| formula | functional | remark | result |
|---|---|---|---|
| SrHg(110) on hexagonal BN(0001) | r2SCAN+rVV10 | this method failed a lab check: work of separation | separation work 0.324 J/m2 |
| AgGaSe2(110) on SnSe2(0001) | r2SCAN+rVV10 | - | separation work 0.20 J/m2; minimum interfacial distance 3.40 Å; interface dipole barrier -0.09 eV |
| ZrW2(100) on Y2BiO2(001) | r2SCAN+rVV10 | - | separation work 3.41 J/m2; minimum interfacial distance 2.91 Å; CPD -1.44 eV |
| BeTe(110) on AlGaAs2(112) [zincblende (110)], fit 2 | r2SCAN+rVV10 | - | separation work 1.47 J/m2; minimum distance across the interface 2.22 Å; interface dipole potential step -0.11 eV |
| YP(100) on TiGa3(001), fit 2 | r2SCAN+rVV10 | - | separation work 1.58 J/m2; minimum interfacial distance 2.38 Å; CPD -0.295 eV |
| Pm-3m MgPd(110) on Pnma P2O5(100) | r2SCAN+rVV10 | this method failed a lab check: work of separation | separation work 0.22 J/m2 |
| hexagonal MoS2(0001) on PbTi3O7(001) | r2SCAN+rVV10 | - | separation work 0.30 J/m2; minimum interfacial distance 2.79 Å; interface dipole barrier -0.14 eV |
| Sb(0001) on Ta-ended TaN(10−12) (tungsten carbide structure) | r2SCAN+rVV10 | - | ideal work of separation (W_sep) 2.23 J/m2; contact angle θ 0 °; interfacial separation 1.89 Å |
| LaPb3(110) on GaP(110) | r2SCAN+rVV10 | this method failed a lab check: work of separation | separation work 1.06 J/m2 |
| I-42d ZnCN2(110) on R-3m NaErS2(0001) | r2SCAN+rVV10 | - | separation work 0.41 J/m2; minimum interfacial distance 2.38 Å; interface dipole barrier 1.76 eV |
| RuAl(100) on ScPt3(100) | r2SCAN+rVV10 | - | separation work 4.35 J/m2; minimum interfacial distance 2.49 Å; CPD -0.24 eV |
| Ba3In2O6(001) on NaBr(100), fit 2 | r2SCAN+rVV10 | - | separation work 0.331 J/m2; minimum interfacial distance 2.31 Å; interface dipole barrier -0.926 eV |
| Ni3P(110) on Tc(10-11) | r2SCAN+rVV10 | - | separation work 3.98 J/m2; minimum interfacial distance 2.32 Å; CPD 0.00 eV |
| cubic TaN(100) on Pm(0001) | r2SCAN+rVV10 | - | separation work 2.66 J/m2; minimum interfacial distance 2.43 Å; CPD -0.276 eV |
| Pd(110) on MnIr(112) | r2SCAN+rVV10 | - | separation work 5.27 J/m2; minimum interfacial distance 2.66 Å; CPD 0.66 eV |
| Pm-3m RuAl(110) on P21/m NbSe3(10-1) | r2SCAN+rVV10 | - | separation work 1.28 J/m2; minimum interfacial distance 2.30 Å; CPD 0.10 eV |
| Li(110) on FeNi(101), fit 3 | r2SCAN+rVV10 | - | separation work 2.23 J/m2; minimum interfacial distance 2.46 Å; CPD -1.73 eV |
| P42/mnm MoO2(100) on P63/mmc ZrNi3(10-11) | r2SCAN+rVV10 | - | separation work 2.93 J/m2; minimum interfacial distance 1.87 Å; CPD 1.92 eV |
| film of TiAl(101) on N-ended Ta2N(−12−11) (ε-Fe2N type) | r2SCAN+rVV10 | this method failed its lab check | ideal work of separation (W_sep) 3.57 J/m2; effective work of adhesion min(W_sep, 2γ_metal) 3.57 J/m2; contact angle θ 42 ° |
| Fm-3m Pt(111) on R-3m RbLaS2(10-14), fit 4 | r2SCAN+rVV10 | this method failed a lab check: work of separation | separation work 1.39 J/m2 |
| Zr3Te(100) on CaF2(110) | r2SCAN+rVV10 | this method failed a lab check: work of separation | separation work 1.09 J/m2 |
| HfS2(0001) on Cu2HgSiS4(010) | r2SCAN+rVV10 | - | separation work 0.27 J/m2; minimum interfacial distance 2.44 Å; interface dipole barrier -0.07 eV |
| Ti3Se4(11-20) on YZn(100), fit 3 | r2SCAN+rVV10 | - | separation work 1.90 J/m2; minimum interfacial distance 2.74 Å; CPD 1.28 eV |
| Al(100) on Ti5Se4(110) | r2SCAN+rVV10 | - | separation work 1.14 J/m2; minimum interfacial distance 2.74 Å; CPD 0.763 eV |